Computed values

We ran r²SCAN on xenotime YPO4 (space group I41/amd) and found that its cell length a is 6.900 angstrom and its lattice parameter c is 6.028 angstrom. Experimentally, YPO4 (I41/amd) has a = 6.885, c = 5.982 Å. We ran HSE06+SOC on conduction electrons in defect chalcopyrite ZnGa₂S₄ and found that its Seebeck coefficient α for a doping density of 1e+18/cm³ at 300 K is -314 μV K⁻¹, its Seebeck coefficient α for a doping density of 1e+19/cm³ at 300 K is -136 μV K⁻¹ and its Seebeck coefficient α for a doping density of 1e+20/cm³ at 300 K is -37 μV K⁻¹. We ran r2SCAN with hybrid band edges on amorphous Ga0.9Ba0.1O1.45 on 4H-SiC (remark: a learned potential made the glass) and found that its valence-band offset ΔE_v (barrier for holes) is 2.56 eV. We ran the study of doping limits (r2SCAN, against HSE06's band edges) on half-Heusler HfNiSn (space group F-43m) and found that its n-type Fermi-level pinning position below the conduction band edge is -1.01 eV and its E_F − E_V at the p-type doping limit is -0.64 eV. We ran GGA-PBEsol on the (001) MoPd surface (space group P4/nmm) and found that its surface energy is 1.78 J m-2. When ErCoSi (space group Pnma) is calculated with r²SCAN, the decomposition energy (negative if stable) is 25 meV/atom. When CsPbIrH6 (space group P3m1) is calculated with r²SCAN, the lowest Γ-point phonon frequency excluding acoustic modes (imaginary reported as negative) is 51.00 cm⁻¹, the orientationally averaged electronic relative permittivity ε_r,∞ is 4.588, the orientationally averaged refractive index in the long-wavelength limit is 2.142 and the birefringence (n_e − n_o) is -0.444. When Sr₂CuAuSb₂ (space group P-6m2) is calculated with r2SCAN+rVV10, the real part ε_1 of the complex permittivity for 633 nm light is 24 and the imaginary part of the dielectric function at 633 nm is 21. We ran r²SCAN on BaAlB₄O₈(OH)·H₂O (space group C2/c) and found that its Ba 5p orbital occupancy per atom is 5.9, its occupied Ba 5p band centre relative to the VBM is -9.90 eV, its Al 3p orbital occupancy per atom is 0.7, its occupied Al 3p band centre relative to the VBM is -3.78 eV, its H 1s orbital occupancy per atom is 0.4 and its occupied H 1s band centre relative to the VBM is -6.22 eV. We ran r²SCAN on In₇GeIrO₈ (space group F-43m) (at 300 kelvin) and found that its frequency at 50% cumulative lattice thermal conductivity is 44 cm⁻¹ and its frequency at 90% cumulative lattice thermal conductivity is 110 cm⁻¹. When tetragonal NiSi₃P₄(102) on columbite magnesium niobate (110), coincidence cell 2 is calculated with r2SCAN+rVV10, the ideal work of separation (W_sep) is 0.803 J m-2, the minimum distance across the interface d_min is 1.66 angstrom and the interface dipole Δ is 1.00 eV. We ran PET-OMat-S (machine-learned potential) on Co2PtAl4 (space group R3m) (R3m order with 75% unlike pairs) and found that its formation energy from the elements is -0.66 eV per atom. When YPt (space group Cmcm) is calculated with r²SCAN, the real part ε_1 of the complex permittivity for 633 nm light is 3.9 and the imaginary part of the dielectric function at 633 nm is 11. When YTiTaO₆ (space group P2₁/c) is calculated with r²SCAN, the m_e* (9° from [100]) is 3.5 m_0 and the electron m* at 9° relative to the a–b plane normal is 10 m_0. When LiTlPdF6 (space group P42nm) is calculated with r2SCAN shifted to the HSE06 gap, the direct optical absorption onset E_onset at 1 μm⁻¹ is 3.62 eV, the calculated offset of the absorption onset above the band gap is 0.31 eV, the direct optical absorption onset E_onset at 10 μm⁻¹ is 3.70 eV, the direct-transition absorption coefficient α(589 nm) is 0.00 per μm and the theoretical maximum power conversion efficiency of a 0.5 μm thick solar cell from direct absorption is 1.0 %. When the (103) Sr₂Sb surface (space group I4/mmm) (terminated by Sr over Sb) is calculated with r2SCAN+rVV10, the workfunction is 1.95 eV. When Ca₂SnF₈ (space group C2/m) is calculated with r2SCAN+D3(BJ)-ATM, the orientationally averaged electronic relative permittivity ε_r,∞ is 2.172 and the orientationally averaged refractive index in the long-wavelength limit is 1.474. We ran vdW-DF-C09 on Ir4Mn (space group C2/m) and found that its density of states within about 0.4 eV of the Fermi energy is 0.952 states/eV per atom and its maximum local spin moment is 2.071 μ_B. We ran r2SCAN+rVV10 on NaAgPuCl₆ (space group P-31c) and found that its shortest Pu–Cl distance is 2.61 angstrom, its shortest Ag–Cl distance is 2.72 angstrom and its shortest Na–Cl distance is 2.75 angstrom. When the (11-20) HfPdNiAl surface (space group P-6m2) (thickness t = 10.4 Å) is calculated with v2-sregTM, the workfunction is 4.49 eV. We ran r2SCAN+rVV10 with HSE06 band edges on a copper dopant on a zinc site in ZnTe (space group P6₃mc) (2b site (1/3, 2/3, 0.12), under the growth conditions most favorable for the defect) (remark: further charges may be stable) and found that its formation energy (charge +1, Fermi level at VBM) is 0.77 eV, its formation energy (charge 0, Fermi level at VBM) is 0.35 eV and its formation energy (charge -1, Fermi level at VBM) is 0.89 eV. When EuMg₂Au (space group Cmcm) is calculated with GGA-PBEsol, the formation energy from the elements is -0.51 eV per atom. We ran r²SCAN on ZrCoPdAl (space group F-43m) and found that its shortest Co–Al distance is 2.72 angstrom, its shortest Pd–Al distance is 2.72 angstrom and its shortest Zr–Co distance is 2.72 angstrom. When CaLaAlO₄ (space group I4mm) is calculated with HSE, the calculated VBM–CBM gap is 4.48 eV.